NpPbLiO$_{5}$ (space group C2/c, No. 15)
functional: r2SCAN
electron DOS mass m$_{de}$: 25 m₀
effective density of states at the conduction band edge at 300 K: 3.1e+21 per cm³
energy separation to the next conduction band: 0.00 eV
m$_{h}$*: 3.1 m₀
density of states effective mass of holes: 8.6 m₀
effective density of states for holes at T = 300 K: 6.3e+20 per cm³

Rb2Gd2TeS3 (space group P3m1)
functional: r2SCAN+rVV10
electron DOS mass m$_{de}$: 1.2 m₀
effective density of states at the conduction band edge at 300 K: 3.1e+19 per cm³
energy of the next same-spin conduction band above the lowest conduction band: 0.01 eV
m$_{h}$*: 0.84 m₀
density of states effective mass of holes: 1.9 m₀
effective density of states for holes at T = 300 K: 6.7e+19 per cm³

CuRb$_{2}$Br$_{3}$ (space group Pnma, No. 62)
functional: r2SCAN+rVV10
electron DOS mass m$_{de}$: 0.36 m₀
effective density of states at the conduction band edge at 300 K: 5.4e+18 per cm³
energy separation to the next conduction band: 0.68 eV
m$_{h}$*: 6.3 m₀
density of states effective mass of holes: 10 m₀
effective density of states for holes at T = 300 K: 7.9e+20 per cm³

LiGaCr4Se8 (space group F-43m)
functional: r2SCAN
electron DOS mass m$_{de}$: 0.12 m₀
effective density of states at the conduction band edge at 300 K: 1.1e+18 per cm³
energy of the next same-spin conduction band above the lowest conduction band: 1.31 eV
exchange splitting between the conduction band minima of the two spin channels: 0.55 eV
m$_{h}$*: 4.1 m₀
density of states effective mass of holes: 7.0 m₀

LiSrNb2O6F (space group I-4m2)
functional: r2SCAN
electron DOS mass m$_{de}$: 1.6 m₀
effective density of states at the conduction band edge at 300 K: 5.3e+19 per cm³
energy separation to the next conduction band: 0.02 eV
m$_{h}$*: 1.5 m₀
density of states effective mass of holes: 2.9 m₀
effective density of states for holes at T = 300 K: 1.2e+20 per cm³

FeCu$_{2}$GeS$_{4}$ (space group Pmn2$_{1}$, No. 31)
functional: r2SCAN
electron DOS mass m$_{de}$: 15 m₀
effective density of states at the conduction band edge at 300 K: 1.5e+21 per cm³
energy of the next same-spin conduction band above the lowest conduction band: 0.00 eV
m$_{h}$*: 4.1 m₀
density of states effective mass of holes: 7.8 m₀
effective density of states for holes at T = 300 K: 5.5e+20 per cm³

C$_{8}$H$_{4}$F$_{3}$NO$_{3}$ (space group Pnma, No. 62)
functional: r2SCAN+rVV10
electron DOS mass m$_{de}$: 3.8 m₀
effective density of states at the conduction band edge at 300 K: 1.9e+20 per cm³
energy separation to the next conduction band: 0.00 eV
m$_{h}$*: 9.7 m₀
density of states effective mass of holes: 9.1 m₀
effective density of states for holes at T = 300 K: 6.8e+20 per cm³